First-principles data

AcTiAsO2 (Cmcm, no. 63) by r2SCAN meta-GGA => total solar absorptance of an opaque surface 66 %, visible light transmittance of a 10 nm film 50 %, width of the hyperbolic region 0.00 eV, ⟨ε2^inter⟩ (800–2500 nm) 8.7